First-principles data

According to r²SCAN, melt-quenched amorphous Ti3TaZr (remark: a learned potential made the glass; some cells are partly ordered) has a Kubo-Greenwood resistivity at 300 K of 159 μΩ cm. According to r²SCAN, melt-quenched amorphous titanium-aluminum-niobium (55 at.% Ti, 27 at.% Al and 18 at.% Nb) (remark: a learned potential made the glass; some cells are partly ordered) has a Kubo-Greenwood resistivity at 300 K of 187 μΩ cm.